With HSE06, we obtain for AlSe (space group Fm-3m) a volume of the unit cell (8 atoms) of 159.5 Å³.